Calculated properties

Crystal & Symmetry & Functional & Result \\
\hline
Cd$_3$STe$_2$ & I4/mmm & PET-MAD-S 1.6 (machine-learned potential) & conventional cell volume 311.0 Å³; number of formula units Z 2 \\
Sc$_2$TaNbO$_8$ (scandium tantalum niobium oxide) & I$\bar{4}$ & r2SCAN+rVV10 & unit cell volume 258.9 Å³; number of formula units Z 2 \\
ordered VSn$_{0.5}$Ge$_{0.5}$ & Pmmm & DFT-PBEsol & unit cell volume 62.88 Å³; number of atoms in the cell 4 \\
TiOF & Pmn21 & r2SCAN+U & unit cell volume 70.20 Å³; number of formula units Z 2; volume per atom 11.70 Å³ \\